First-principles data

Task: estimate the r²SCAN+rVV10 with HSE06 band edges result for a titanium disulfide (0001) [P-3m1]/tungsten diselenide (0001) [P6<sub>3</sub>/mmc] stack.
Answer: valence band lineup (film measured from the substrate) -0.0306 eV and conduction band lineup (film measured from the substrate) -0.832 eV

Q: What does r²SCAN+rVV10 give for tin (101) [I4<sub>1</sub>/amd] grown on zirconium dodecaboride (110) [Fm-3m]?
A: The ideal work of separation is 1.90 J/m^2, the smallest cross-interface atomic separation is 2.30 angstrom and the contact potential difference is -0.488 eV.

Q: What does r²SCAN give for MnCu<sub>5</sub>Sn<sub>2</sub> (space group P4/mmm)?
A: The net magnetic moment μ is 0.48 μ_B/atom.

Task: estimate the r²SCAN+U result for NaNi(SO<sub>4</sub>)F·2H<sub>2</sub>O (space group P2<sub>1</sub>/m).
Answer: net magnetic moment μ 0.00 μ_B/atom

Task: estimate the PBEsol+DMFT result for CoNi<sub>5</sub>Cu<sub>4</sub> (space group P4/mmm).
Answer: largest local d moment surviving at long times in the paramagnet 1.041 Bohr magnetons and largest unscreened (instantaneous) d-shell local moment 1.659 Bohr magnetons

Q: What does r²SCAN+U+rVV10 give for cesium tetraiodoferrate(III) (space group Ccce)?
A: The EFG tensor eigenvalue V<sub>zz</sub> for I is 32.8 ×10²¹ V/m², the EFG asymmetry parameter η at the I site is 0.22, the magnitude of the I quadrupole coupling constant is 546 MHz and the maximum iodine nuclear quadrupole resonance (NQR) frequency is 162 MHz.

Task: estimate the r²SCAN result for Ru<sub>2</sub>HfSi (space group P4/mmm) (remark: doubtful: the cell and its end members may not have kept one structure).
Answer: mixing energy relative to RuSi and RuHf in the Pm-3m structure -29.02 meV per atom

Q: What does r²SCAN give for RbPO3 (space group Cmcm)?
A: The electron effective mass along b is 0.52 m0, the a-axis electron effective mass is 0.55 m0 and the electron effective mass along [001] is 0.55 m0.